r2SCAN+rVV10 gives orthorhombic Rb3Ag2Cl5 in Immm, no. 71 a mean atomic volume of 27.1 Å³ per atom.
DFT (r2SCAN) gives hexagonal La2Si3O9 in P63/m, no. 176 a mean atomic volume of 14.5 Å³ per atom.
OFR2 predicts that trigonal NiCu3Ag2 in P-3m1, no. 164 (uniaxially strained by -1% along [0001]) has a mean atomic volume of 13.1 Å³ per atom.
DFT-PBEsol gives orthorhombic Li3La3Pd2PtSi3 in Imm2, no. 44 a mean atomic volume of 18.3 Å³ per atom.
PET-OMAD-S (machine-learned potential) predicts that orthorhombic Ir2CuZn3 in Cmmm, no. 65 has a mean atomic volume of 13.1 Å³ per atom.
DFT (r2SCAN) gives monoclinic Ta3Mo3C in P21/m, no. 11 a mean atomic volume of 15.2 Å³ per atom.
r2SCAN+rVV10 gives orthorhombic C14H16CuN6S2 in Cmc21, no. 36 a mean atomic volume of 10.5 Å³ per atom.
DFT-PBEsol predicts that tetragonal ScAl2N3 in I-4m2, no. 119 has a mean atomic volume of 11.7 Å³ per atom.
DFT (r2SCAN) gives orthorhombic Sc5MgIn4 in Pmmm, no. 47 a mean atomic volume of 22.5 Å³ per atom.
DFT (r2SCAN) gives monoclinic BaAgF5 in C2/c, no. 15 a mean atomic volume of 15.3 Å³ per atom.
r2SCAN+rVV10 predicts that K3LaCe2Se6 in C2/m has a mean atomic volume of 31.4 Å³ per atom.
DFT-PBEsol predicts that tetragonal Ba2GaO4 in I4/mmm, no. 139 has a mean atomic volume of 14.9 Å³ per atom.
MACE-MPA-0 (machine-learned potential) gives tetragonal Hf4Ru3Zn in P4/mmm, no. 123 (external pressure of 2 GPa) a mean atomic volume of 17.1 Å³ per atom.
DFT (r2SCAN) predicts that La4HfN5 in I4 has a mean atomic volume of 17.1 Å³ per atom.
DFT-PBEsol gives Pd3Si in Pnma a mean atomic volume of 14.2 Å³ per atom.
DFT (r2SCAN) predicts that tetragonal MgGeBi2 in I-42d, no. 122 has a mean atomic volume of 34.3 Å³ per atom.